Calculated properties

orthorhombic Y2O2Te (space group Fddd) by r²SCAN => average frequency weighted by the Y partial VDOS 168 cm⁻¹, average frequency weighted by the O partial VDOS 388 cm⁻¹, average frequency weighted by the Te partial VDOS 102 cm⁻¹